Simulation summary

Formula & Space group & Case & Method & Remark & Result & experiment \\
\hline
Mn4BeAlB4 & Pmma & - & r2SCAN meta-GGA & - & cell volume per atom 9.0 Å3/atom & - \\
Zn$_{4}$OF$_{6}$ & P4$_{2}$/nmc & - & r2SCAN meta-GGA & has imaginary modes; without LO-TO splitting & top zone-centre optical mode 560 cm-1 & - \\
As2O2Te & I4/mmm & - & DFT-LDA & doubtful: it includes the strain energy of another functional's geometry & E$_{form}$ -0.63 eV/atom & - \\
CsTmZnTe$_{3}$ & Cmcm & V$_\text{Zn}$ & r2SCAN+rVV10 with HSE06 band edges & further charges may be stable & number of unpaired electrons (q = -1) 1; number of unpaired electrons (q = -2) 0.00 & - \\
Cu$_{3}$PtO$_{6}$ & R3 & calculated at 600 K & r2SCAN meta-GGA & - & 50% quantile of the κ$_{L}$-weighted phonon frequency distribution 71 cm-1; 90% quantile of the κ$_{L}$-weighted phonon frequency distribution 186 cm-1 & - \\
CoGaWO$_{6}$ & P4$_{2}$nm & - & r2SCAN+U shifted to the HSE06 gap & - & refractive index perpendicular to the c axis at 589 nm 2.46; index of refraction along c at a wavelength of 589 nm 2.61 & - \\
FeVO$_{4}$ & C2/m & - & r2SCAN+U & - & E$_{form}$ -2.06 eV/atom & FeVO4 (P-1): formation enthalpy = -277.72 kcal/mol (298 K) \\
Al2S3 & Cmc21 & - & r2SCAN and r2SCAN+rVV10 & - & ω$_{LO}$,max 563 cm-1 & - \\
Hf$_{2}$ZrSe$_{6}$ & C2/m & - & r2SCAN + SOC & The undoped crystal's own electrons and holes change the coefficient by 10 μV/K or more up to 10¹⁸ per cm³ at 600 K and up to 10¹⁹ at 900 K, and the second set's often at heavier doping and lower temperature too. Those values hang on the gap, and on giving electrons and holes the same relaxation time. r2SCAN usually makes a gap too narrow. HSE06 gives these bands a gap of 0.77 eV & intrinsic conductivity per unit relaxation time (σ/τ) along the best-conducting principal axis at room temperature 0.00046 ×10¹⁸ per Ω m s; intrinsic conductivity per unit relaxation time (σ/τ) along the best-conducting principal axis at T = 600 K 0.12 ×10¹⁸ per Ω m s; intrinsic conductivity per unit relaxation time (σ/τ) along the best-conducting principal axis at T = 900 K 0.99 ×10¹⁸ per Ω m s; second-largest principal value of intrinsic σ/τ at room temperature 0.00040 ×10¹⁸ per Ω m s; second-largest principal value of intrinsic σ/τ at 600 K 0.11 ×10¹⁸ per Ω m s; second-largest principal value of intrinsic σ/τ at 900 K 0.89 ×10¹⁸ per Ω m s & - \\
AgVP2O7 & P21/c & - & r2SCAN+U & - & magnetization 0.18 T & - \\
CsCdP3O9 & Pnma & interstitial Cs, in the growth that favours it most & r2SCAN with HSE06 band edges & further charges may be stable & formation energy for E$_{F}$ in the middle of the band gap 0.47 eV & - \\
Tl$_{3}$Np$_{2}$TiS$_{6}$ & C2/m & - & r2SCAN shifted to the HSE06 gap & - & static index of refraction (electronic only) 2.93; clamped-ion dielectric permittivity ε(∞) 8.56; index of refraction n for 589 nm light 2.31; birefringence in the long-wavelength limit 0.500; birefringence Δn at 589 nm 1.574; direct-transition absorption onset at α = 1 × 10⁴ cm⁻¹ 1.53 eV & - \\
NiSe2O5 & C2/c & - & r2SCAN+U+rVV10 & - & average volume of nickel atoms by Bader partitioning 9.6 Å3; average volume of selenium atoms by Bader partitioning 14.0 Å3; average volume of oxygen atoms by Bader partitioning 13.2 Å3 & - \\
ScHf2ZrAs4 & P2/m & - & r2SCAN meta-GGA & - & imaginary part of the dielectric constant due to interband transitions at 3 eV 10; imaginary part of the dielectric constant due to interband transitions at 5 eV 11 & - \\
Y$_{2}$Ag & P-62m & external pressure of 1 GPa & PET-OMAD-S (machine-learned potential) & - & cell volume per atom 25.9 Å3/atom & - \\
amorphous Sb34Ge12Se54 & - & - & r2SCAN+rVV10 & a learned potential made the glass & harmonic phonon specific heat at 100 K 0.202 J/(g K); harmonic phonon specific heat at 150 K 0.233 J/(g K); harmonic phonon specific heat at 200 K 0.247 J/(g K); harmonic phonon specific heat at 250 K 0.254 J/(g K); harmonic phonon specific heat at room temperature 0.259 J/(g K); harmonic phonon specific heat at 400 K 0.263 J/(g K) & - \\